DFT results

Sn2AlAgBa (I-4m2) was studied in r²SCAN, where its principal EFG component V_zz at the Ba site equals 2.63 ×10²¹ V/m², its Ba-site field-gradient asymmetry parameter equals 0.00, its modulus of the barium nuclear quadrupole coupling e²Qq/h equals 15.0 MHz, its highest pure quadrupole resonance frequency of barium equals 7.51 MHz, its principal EFG component V_zz at the Ag site equals -3.42 ×10²¹ V/m² and its Ag-site field-gradient asymmetry parameter equals 0.00.
RhGe2Te2Se2 (C2/m) was studied in r2SCAN+rVV10, where its ω_p equals 2.73 eV, its rms electron group velocity at E_F equals 4.72 ×10⁵ m/s, its ρ_0λ product equals 32.4 ×10⁻¹⁶ Ω m², its ħω_p,min equals 2.29 eV, its largest principal plasma frequency equals 3.32 eV and its electrical resistivity times electron mean free path (ρ·λ) for transport along the best axis equals 21.8 ×10⁻¹⁶ Ω m².
Within r2SCAN+rVV10, monolayer Sb2Te3 on In(001) is found to have an unrelaxed work of separation W_sep of 0.432 J/m2, an interfacial separation d_int of 3.05 angstrom, a contact work function of 4.09 eV and a vacuum level shift on adding the 2D layer of 0.162 eV.
Within r2SCAN shifted to the HSE06 gap, Sn3Cd2O8 (C2/m) is found to have a principal refractive index at 589 nm (28° from a) of 1.95, a refractive index at 589 nm at 11° to the c axis of 1.98 and a b-axis refractive index at 589 nm of 1.99.
Within r²SCAN, Ti5Sn3N (P63/mcm) is found to have a DOS at the Fermi level of 0.70 per eV per atom.
Within r²SCAN, AuPd2Mo (P4/mmm) is found to have a real permittivity ε′ at 633 nm of -1.4 and an imaginary relative permittivity (2nk) at 633 nm of 22.
melilite-type MnSr2Ge2O7 was studied in r2SCAN + SOC, where its magnetocrystalline anisotropy energy per unit volume equals 0.038 MJ/m³ and its magnetocrystalline anisotropy energy equals 0.044 meV per magnetic atom.
V4CuNi3 (Fmm2) (+1.5% biaxial strain in the (001) plane) was studied in r²SCAN, where its a equals 5.024 angstrom, its cell parameter along the b axis equals 8.476 angstrom, its unit-cell parameter c equals 9.031 angstrom, its density ρ equals 7.659 g/cm^3, its mean nearest-neighbour (NN) spacing equals 2.507 angstrom and its shortest Cu–neighbor distance in the first coordination shell equals 2.512 angstrom.